DFT-PBEsol run on ZrAg3S4 (space group P-43m) finished: volume of the conventional unit cell (8 atoms) = 214.9 Å³, volume per atom = 26.86 Å³
DFT-r2SCAN run on NpO3 (space group C2/c) finished: volume of the conventional unit cell = 281.9 Å³, number of formula units Z = 4
DFT-r2SCAN run on V2CoNi (space group P4/mmm) finished: volume of the unit cell (Z = 1) = 46.40 Å³, volume per atom = 11.60 Å³
DFT-r2SCAN run on ZnAlInTiO6 (space group R3, #146) finished: volume of the unit cell (hexagonal axes) = 313.9 Å³, number of atoms in the cell = 30
DFT-HSE06 run on sodium yttrium lanthanum telluride Na2YLaTe4 (space group P2/m, #10) finished: cell volume V (8 atoms) = 265.4 Å³
r²SCAN+rVV10 run on manganese rhenium oxide MnRe2O8 (space group C2/m, #12) finished: volume of the unit cell = 317.0 Å³, number of atoms in the cell = 22
DFT-PBEsol run on lithium scandium tungsten silicide Li3Sc5W12Si16 (space group P1, #1) finished: cell volume (36 atoms) = 543.6 Å³, volume per atom = 15.10 Å³
MACE-MPA-0 (machine-learned potential) run on ScIn2GaO6 (space group R3) finished: unit-cell volume (hexagonal axes) = 360.6 Å³, number of atoms in the cell = 30, volume per atom = 12.02 Å³
DFT-HSE06 run on A15 Fe finished: cell volume (8 atoms) = 101.9 Å³, volume per atom = 12.73 Å³
DFT-r2SCAN run on HgGaAlTe3Se (space group P1) finished: volume of the unit cell = 218.8 Å³, number of formula units Z = 1
PET-MAD-S 1.6 (machine-learned potential) run on Al5PAs4 (space group R3m) finished: volume of the unit cell (hexagonal axes) = 672.9 Å³, number of formula units Z = 3
PET-OMAD-S (machine-learned potential) run on InAl5Sb6 (space group R3) finished: unit cell volume (hexagonal axes, 36 atoms) = 1076 Å³
DFT-r2SCAN run on Sr2Be2AsP3 (space group Imm2) finished: cell volume = 311.4 Å³, number of formula units Z = 2
DFT (LDA) run on ordered Ga0.5Al0.5N (space group P3m1, #156) finished: conventional cell volume (4 atoms) = 43.63 Å³
DFT-PBEsol run on Nb2MoAu (space group P4/mmm) finished: volume of the conventional unit cell = 67.37 Å³, number of formula units Z = 1
DFT-PBEsol run on Sr3AgPd2Zn3Ga3 (space group Cm, #8) (remark: doubtful: it relaxed to a cell whose proportions differ from the given one's by over 8%) finished: cell volume V = 541.3 Å³, number of atoms in the cell = 24